First-principles data

According to r²SCAN, SrAuAs in P63/mmc, #194 has a mean Bader atomic volume of strontium of 18.9 Å3, a mean Bader atomic volume of gold of 27.9 Å3 and a mean Bader atomic volume of arsenic of 27.6 Å3.
According to r2SCAN+rVV10, LiTl3Th2Te6 in C2/m, #12 has a mean Bader atomic volume of lithium of 4.7 Å3, a mean Bader atomic volume of thallium of 32.4 Å3, a mean Bader atomic volume of thorium of 24.1 Å3 and a mean Bader atomic volume of tellurium of 45.5 Å3.
At the r²SCAN level, Y2Ni5C3 in P4/mbm, #127 shows a mean Bader atomic volume of yttrium of 14.3 Å3, a mean Bader atomic volume of nickel of 13.7 Å3 and a mean Bader atomic volume of carbon of 9.9 Å3.
According to r²SCAN, YIn in Pnma, #62 has a mean Bader atomic volume of yttrium of 19.0 Å3 and a mean Bader atomic volume of indium of 35.1 Å3.
At the r2SCAN+rVV10 level, C14H17NO2 in P21, #4 shows a mean Bader atomic volume of carbon of 9.1 Å3, a mean Bader atomic volume of hydrogen of 6.7 Å3, a mean Bader atomic volume of oxygen of 16.4 Å3 and a mean Bader atomic volume of nitrogen of 10.7 Å3.
According to r2SCAN+U, Y2Cr2O7 in C2/m, #12 has a mean Bader atomic volume of yttrium of 13.1 Å3, a mean Bader atomic volume of chromium of 8.0 Å3 and a mean Bader atomic volume of oxygen of 16.3 Å3.
At the r²SCAN level, Zn2Ga4Al3 in P3m1 shows a mean Bader atomic volume of zinc of 16.5 Å3, a mean Bader atomic volume of gallium of 17.9 Å3 and a mean Bader atomic volume of aluminum of 14.9 Å3.
At the r2SCAN+rVV10 level, C16H13Cl2P in P-1, #2 shows a mean Bader atomic volume of carbon of 11.0 Å3, a mean Bader atomic volume of hydrogen of 6.7 Å3, a mean Bader atomic volume of phosphorus of 16.8 Å3 and a mean Bader atomic volume of chlorine of 30.8 Å3.
At the r²SCAN level, Zn3Ga7 in C2/m, #12 shows a mean Bader atomic volume of zinc of 15.2 Å3 and a mean Bader atomic volume of gallium of 17.3 Å3.
According to r²SCAN, SrPd2SnAs in P4/nmm, #129 has a mean Bader atomic volume of strontium of 19.1 Å3, a mean Bader atomic volume of palladium of 22.3 Å3, a mean Bader atomic volume of tin of 24.3 Å3 and a mean Bader atomic volume of arsenic of 21.6 Å3.
At the r2SCAN+U level, KNiAsO4·H2O in Pmn21, #31 shows a mean Bader atomic volume of potassium of 20.0 Å3, a mean Bader atomic volume of nickel of 9.0 Å3, a mean Bader atomic volume of hydrogen of 1.7 Å3, a mean Bader atomic volume of arsenic of 7.7 Å3 and a mean Bader atomic volume of oxygen of 15.0 Å3.
According to r²SCAN, Y3ScO6 in Cmc21, #36 has a mean Bader atomic volume of yttrium of 12.4 Å3, a mean Bader atomic volume of scandium of 9.5 Å3 and a mean Bader atomic volume of oxygen of 14.7 Å3.
At the r2SCAN+rVV10 level, Rb3InBi2 in Ibam, #72 shows a mean Bader atomic volume of rubidium of 34.8 Å3, a mean Bader atomic volume of indium of 27.9 Å3 and a mean Bader atomic volume of bismuth of 64.8 Å3.
According to r²SCAN, LaYIn in P63/mmc, #194 has a mean Bader atomic volume of lanthanum of 28.7 Å3, a mean Bader atomic volume of yttrium of 20.7 Å3 and a mean Bader atomic volume of indium of 42.7 Å3.
At the r2SCAN+rVV10 level, C11H12N4 in C2/c shows a mean Bader atomic volume of carbon of 9.2 Å3, a mean Bader atomic volume of hydrogen of 5.9 Å3 and a mean Bader atomic volume of nitrogen of 17.9 Å3.
According to r2SCAN+rVV10, Ba2YS3 in C2/m has a mean Bader atomic volume of barium of 27.2 Å3, a mean Bader atomic volume of yttrium of 15.8 Å3 and a mean Bader atomic volume of sulfur of 32.0 Å3.
At the r²SCAN level, ErNiB4 in Pbam, #55 shows a mean Bader atomic volume of erbium of 12.6 Å3, a mean Bader atomic volume of nickel of 10.0 Å3 and a mean Bader atomic volume of boron of 8.5 Å3.
At the r²SCAN level, CrMnAlC in P-3m1, #164 shows a mean Bader atomic volume of chromium of 11.6 Å3, a mean Bader atomic volume of manganese of 11.1 Å3, a mean Bader atomic volume of aluminum of 12.4 Å3 and a mean Bader atomic volume of carbon of 9.1 Å3.
At the r²SCAN level, Ni3Al2B2 in Cmmm shows a mean Bader atomic volume of nickel of 13.8 Å3, a mean Bader atomic volume of aluminum of 5.9 Å3 and a mean Bader atomic volume of boron of 8.0 Å3.
At the r2SCAN+rVV10 level, Cs3B3Se10 in P-1, #2 shows a mean Bader atomic volume of cesium of 37.8 Å3, a mean Bader atomic volume of boron of 6.4 Å3 and a mean Bader atomic volume of selenium of 32.2 Å3.
At the r²SCAN level, VW3Cr2B4 in Amm2, #38 shows a mean Bader atomic volume of vanadium of 8.7 Å3, a mean Bader atomic volume of tungsten of 13.0 Å3, a mean Bader atomic volume of chromium of 9.7 Å3 and a mean Bader atomic volume of boron of 8.9 Å3.
At the r²SCAN level, Sr2Eu(PO4)2 in R-3m shows a mean Bader atomic volume of strontium of 15.8 Å3, a mean Bader atomic volume of europium of 17.8 Å3, a mean Bader atomic volume of phosphorus of 2.7 Å3 and a mean Bader atomic volume of oxygen of 14.0 Å3.
According to r²SCAN, Mg2Zr2C in R-3m, #166 has a mean Bader atomic volume of magnesium of 24.4 Å3, a mean Bader atomic volume of zirconium of 18.0 Å3 and a mean Bader atomic volume of carbon of 14.7 Å3.
At the r2SCAN+rVV10 level, Sr6AsP2I3 in C2/m shows a mean Bader atomic volume of strontium of 20.8 Å3, a mean Bader atomic volume of arsenic of 46.1 Å3, a mean Bader atomic volume of phosphorus of 43.5 Å3 and a mean Bader atomic volume of iodine of 52.1 Å3.
At the r²SCAN level, Mg2Ag7Sn2 in C2/m shows a mean Bader atomic volume of magnesium of 7.0 Å3, a mean Bader atomic volume of silver of 21.7 Å3 and a mean Bader atomic volume of tin of 24.5 Å3.
According to r2SCAN+rVV10, K3Tl4I8 in C2/m, #12 has a mean Bader atomic volume of potassium of 22.7 Å3, a mean Bader atomic volume of thallium of 32.4 Å3 and a mean Bader atomic volume of iodine of 54.9 Å3.
At the r2SCAN+U level, V4O3F9 in P1, #1 shows a mean Bader atomic volume of vanadium of 7.1 Å3, a mean Bader atomic volume of oxygen of 14.8 Å3 and a mean Bader atomic volume of fluorine of 13.9 Å3.
At the r²SCAN level, SrNiPtGa2 in P4/nmm shows a mean Bader atomic volume of strontium of 17.7 Å3, a mean Bader atomic volume of nickel of 16.9 Å3, a mean Bader atomic volume of platinum of 27.2 Å3 and a mean Bader atomic volume of gallium of 16.0 Å3.
According to r²SCAN, Fr2CaZn3F12 in R-3m has a mean Bader atomic volume of francium of 41.1 Å3, a mean Bader atomic volume of calcium of 11.8 Å3, a mean Bader atomic volume of zinc of 7.5 Å3 and a mean Bader atomic volume of fluorine of 14.9 Å3.
According to r²SCAN, Ba8In3 in Pm-3m, #221 has a mean Bader atomic volume of barium of 47.9 Å3 and a mean Bader atomic volume of indium of 73.6 Å3.
According to r2SCAN+rVV10, LaY4Sb5 in Immm has a mean Bader atomic volume of lanthanum of 23.2 Å3, a mean Bader atomic volume of yttrium of 17.1 Å3 and a mean Bader atomic volume of antimony of 42.9 Å3.
At the r²SCAN level, Ca6Zn5Al in Cmmm, #65 shows a mean Bader atomic volume of calcium of 15.4 Å3, a mean Bader atomic volume of zinc of 33.2 Å3 and a mean Bader atomic volume of aluminum of 37.3 Å3.